First-principles data

When ZnCa2Ge3 (P6_3/mmc) is calculated with DFT (r2SCAN), the volume per atom is 22.2 Å³ per atom.
When PtRuTiHfSb2 (Cc) is calculated with rev-vdW-DF2, the theoretical electronic band gap is 0.94 eV.